{"formula": "CsBiF4", "sg": "Cmcm", "xc": "r²SCAN", "energy above hull [meV/atom]": 43, "cohesive energy [eV/atom]": 3.81, "density [g/cm³]": 4.85, "formation energy with spin-orbit coupling [eV/atom]": -2.629}
{"formula": "NaAg3TiS4", "sg": "P-43m", "xc": "r²SCAN", "energy above hull [meV/atom]": 0.0, "cohesive energy [eV/atom]": 3.74, "density [g/cm³]": 3.97}